DFT results

LiNbO3-type FeInO3 (R3c) by r²SCAN -> shear modulus 74 GPa, Young's modulus 194 GPa
C11H11NO5Zn (P21, monoclinic) by r2SCAN+rVV10 -> hole density of states mass 8.4 m_e, effective density of valence states at 300 K 6.1e+20 per cm³, distance to the next valence band 0.04 eV
NaFeAlH6 (P312, trigonal) by r²SCAN -> r2SCAN gap without the coupling 1.71 eV
2H-WSe2 (P63/mmc), vacancy of Se next to a vacancy of W by HSE (remark: v_Se–v_W(-3) may not be converged) -> net spin moment (charge -3) 1 μB
Li2AgRhF8 (Cmmm, orthorhombic) by r²SCAN -> theoretical least direct gap 0.30 eV
strontium metasilicate (P-1, triclinic), n-type carriers by HSE06 + SOC -> Seebeck coefficient at 300 K (doping 1e+18 per cm³) -398 μV/K, Seebeck coefficient at 300 K (doping 1e+19 per cm³) -208 μV/K, Seebeck coefficient at 300 K (doping 1e+20 per cm³) -66 μV/K
LaAuSb2 (P4/nmm, tetragonal) by r2SCAN+rVV10 -> mean Bader basin volume (La) 22.4 Å³, mean Bader basin volume (Au) 22.4 Å³, mean Bader basin volume (Sb) 29.7 Å³
CaNi2As2 (I4/mmm, tetragonal) by r²SCAN -> electrons per atom (filled shells, Ni 3d) 9.0, band centre from the Fermi level (filled shells, Ni 3d) -2.07 eV, electrons per atom (filled shells, As 4s) 1.7, band centre from the Fermi level (filled shells, As 4s) -12.10 eV, electrons per atom (filled shells, As 4p) 4.0, band centre from the Fermi level (filled shells, As 4p) -4.40 eV